First-principles data

Q: What does DFT-r2SCAN give for BiCa2HoMn4O12 (space group Pm)?
A: The density is 6.62 g/cc, the energy relative to the most stable decomposition products is 13 meV atom⁻¹ and the DOS at the Fermi level is 0.16 per eV per atom.

Task: estimate the DFT-r2SCAN result for Rh12Si5 (space group I4/m).
Answer: rhodium 4d occupation number per atom 8.3, centre of gravity of the occupied Rh 4d states with respect to the Fermi energy -2.81 eV, silicon 3p occupation number per atom 2.6 and centre of gravity of the occupied Si 3p states with respect to the Fermi energy -4.53 eV